Cs2TlScF6 [I4/m, No. 87] by r²SCAN → volume 20.5 Å³/atom